| compound | space group | method | unit-cell volume [Å³] | number of formula units Z |
|---|---|---|---|---|
| trigonal Li6SnSi2F18 | P3 | r2SCAN+D3(BJ) | 270.3 | 1 |